Computed values

[Boltzmann transport with scattering in proportion to the density of states (r2SCAN's bands fitted to HSE06's, with spin-orbit coupling)] SnRhS [P2₁/c, #14], temperature: 600, bands: hse06: Seebeck coefficient without doping at 600 K, with scattering in proportion to the density of states = 466 μV/K